First-principles data

r²SCAN+rVV10 gives amorphous 76.5SiO2-16Al2O3-7.4Li2O (mol%) (remark: a learned potential made the glass) a harmonic specific heat at 100 K of 0.272 kJ/(kg K), a harmonic specific heat at 150 K of 0.436 kJ/(kg K), a harmonic specific heat at 200 K of 0.575 kJ/(kg K), a harmonic specific heat at 250 K of 0.691 kJ/(kg K), a harmonic specific heat at 300 K of 0.786 kJ/(kg K) and a harmonic specific heat at 400 K of 0.929 kJ/(kg K).